Simulation summary

magnesium zirconium nitride (MgZrN2) (I41/amd, No. 141), (101) surface plane, terminated by MgN over ZrN / DFT-r2SCAN / outer atoms move out from slab middle (N) -0.10 Å / outer atoms move out from slab middle (Mg) -0.19 Å
Y2ScCrS6 (P21/c), (10-1) surface, ending in S over S and S / DFT-r2SCAN / outer atoms move out from slab middle (S) -0.08 Å
Na3MgHP2O8 (P-1), (101) surface, ending in half a plane of NaH over NaO / DFT-r2SCAN / outer atoms move out from slab middle (H) -0.81 Å / outer atoms move out from slab middle (Na) -0.60 Å
cubic niobium stannide, (100) surface plane, terminated by a half-occupied layer of Nb over Nb2Sn / DFT-r2SCAN / outer atoms move out from slab middle (Nb) -0.17 Å
La-Ni-Pd compound La3NiPd (C2/m, No. 12), (001) surface plane, terminated by Pd over La / DFT-r2SCAN / outer atoms move out from slab middle (Pd) -0.46 Å
neodymium copper germanide (NdCuGe2) (Cmcm, No. 63), (131) surface plane, terminated by Cu over Ge / DFT-r2SCAN / outer atoms move out from slab middle (Cu) -0.38 Å
Pd2BaSbP (I4/mmm, No. 139), (101) surface plane, terminated by a half-occupied layer of Pd over Ba / DFT-r2SCAN / outer atoms move out from slab middle (Pd) -0.26 Å
NbAs2 (niobium diarsenide) (C2/m, No. 12), (20-1) surface plane, terminated by As over As and Nb / DFT-r2SCAN / outer atoms move out from slab middle (As) -0.02 Å
Mg-Au-Al compound MgAu4Al (C2/m, No. 12), (001) surface plane, terminated by a half-occupied layer of Al over Au / DFT-r2SCAN / outer atoms move out from slab middle (Al) -0.54 Å
CuSnF6 (P-1), (10-1) surface, ending in half a plane of F over 2 F, CuSn, 2 F and 2 F / DFT-r2SCAN / outer atoms move out from slab middle (F) 0.10 Å
Ba2NiOsO6 (Fm-3m), (111) surface, ending in half a plane of Ni over BaO3 / DFT-r2SCAN / outer atoms move out from slab middle (Ni) -0.64 Å
Ga2BaSi2O8 (C2/c, No. 15), (11-1) surface plane, terminated by O over GaSi, 2 O and 4 O / DFT-r2SCAN / outer atoms move out from slab middle (O) -2.48 Å
VMoO5 (vanadyl molybdate) (P4/n, No. 85), (001) surface plane, terminated by O over V and 4 O / r²SCAN+rVV10 / outer atoms move out from slab middle (O) 0.07 Å
zirconium copper antimonide (Zr2CuSb3) (P-4m2, No. 115), (100) surface plane, terminated by a half-occupied layer of ZrSb2 over ZrCuSb / DFT-r2SCAN / outer atoms move out from slab middle (Zr) -1.04 Å
YZnGa (P63/mmc), (10-12) surface, ending in ZnGa over 2 Y / DFT-r2SCAN / outer atoms move out from slab middle (Zn) -0.38 Å / outer atoms move out from slab middle (Ga) -0.31 Å
uranium iridium silicide (UIrSi3) (I4mm, No. 107), (100) surface plane, terminated by UIrSi3 over UIrSi3 / DFT-r2SCAN / outer atoms move out from slab middle (U) -0.21 Å / outer atoms move out from slab middle (Si) 0.09 Å / outer atoms move out from slab middle (Ir) -0.13 Å
Li2MoO4 (dilithium molybdate) (R-3, No. 148), (21-31) surface plane, terminated by Li over Li and O / DFT-r2SCAN / outer atoms move out from slab middle (Li) -0.66 Å
Ca2Pd3Al (R-3m), (10-11) surface, ending in half a plane of Pd over Ca / DFT-r2SCAN / outer atoms move out from slab middle (Pd) -0.22 Å
Ba2ErCl7 (P21/c), (010) surface, ending in Cl over Ba / r²SCAN+rVV10 / outer atoms move out from slab middle (Cl) -0.07 Å
Sr3CoC3N3 (P63/m, No. 176), (11-20) surface plane, terminated by N (out of SrN) over Sr (out of SrN), N (out of SrN), C, Sr (out of SrN) and SrCN / DFT-r2SCAN / outer atoms move out from slab middle (N) 0.02 Å
AgPF6 (silver(I) hexafluorophosphate) (Fm-3m, No. 225), (110) surface plane, terminated by 2 F over AgPF2 / DFT-r2SCAN / outer atoms move out from slab middle (F) -0.03 Å
lead zirconium oxide (PbZr3O7) (P21/m, No. 11), (001) surface plane, terminated by O over O and Zr / DFT-r2SCAN / outer atoms move out from slab middle (O) -0.39 Å
yttrium indium oxide (Y3InO) (Pm-3m, No. 221), (111) surface plane, terminated by a half-occupied layer of O over Y3In / DFT-r2SCAN / outer atoms move out from slab middle (O) -0.41 Å
MgBe2N2 (P-3m1), (10-11) surface, ending in Be over N / DFT-r2SCAN / outer atoms move out from slab middle (Be) -0.22 Å